Simulation summary

r2SCANh run on CdGa4MgS8 (No. 81) finished: theoretical least direct gap = 3.63 eV, theoretical band gap with spin-orbit coupling = 3.61 eV, density = 3.55 g/cm³, energy above competing phases = 4 meV/atom